Calculated properties

Crystal, Space group, Functional, Total magnetic moment [μB per formula unit]
InBa4SbO8, No. 65, r2SCAN+rVV10, 0.00